DFT results

La6MoO12 (R-3), Mg on La's site / r2SCAN with HSE06 band edges / N_unpaired (q = +2): 1 / N_unpaired (q = +1): 0.00 / N_unpaired (q = -1): 0.00
AgO6SbTe (P-31c) / r²SCAN / atomic volume: 14 Å3/atom